First-principles data

Calculations on TiCu3 (space group Pmmn) with HSE12 yield a lowest zone-centre optic mode frequency (negative when imaginary) of 93.50 cm⁻¹.
With DFT (r2SCAN), we obtain for Al<sub>2</sub>Ru<sub>2</sub>Sc (space group P4/mbm, tetragonal) an optical dielectric constant (real part, 633 nm) of 0.19 and an imaginary part of the dielectric function at 633 nm of 17.
Calculations on p-type carriers in InSSeY (space group P-6m2, hexagonal) with HSE06 + spin-orbit coupling yield a maximum power factor divided by relaxation time at room temperature of 2.5 ×10¹⁰ W/(m K² s), a maximum power factor divided by relaxation time at 600 K of 6.4 ×10¹⁰ W/(m K² s) and a maximum power factor divided by relaxation time at 900 K of 10 ×10¹⁰ W/(m K² s).
Calculations on Fr2(OH)Cl (space group P21/m) with r²SCAN+rVV10 yield a hull distance of 22 meV/atom, a mass density of 5.70 g/cm3 and a formation energy E<sub>f</sub> calculated with spin–orbit coupling (SOC) of -1.732 eV atom⁻¹.